Calculated properties

| Crystal | Symmetry | Theory | Remark | Energy of mixing from MgSb2 and MgAs2 in the Cmce structure [meV/atom] |
|---|---|---|---|---|
| MgSbAs | Cmc21 | SOGGA | doubtful: it includes the strain energy of another functional's geometry | 14.41 |